{"compound": "C1 F6 Rb2", "space_group": "P-4, No. 81", "method": "r2SCAN", "unit cell volume (Z = 1) [Å³]": 163.1}